Computed values

## hexagonal BaAu2 (P6/mmm), dilute-limit Sr incorporation
r2SCAN results
remark: it replaces Ba
ΔH_soln (at solute saturation): 0.10 eV
volume change: -7.3 Å³ per solute atom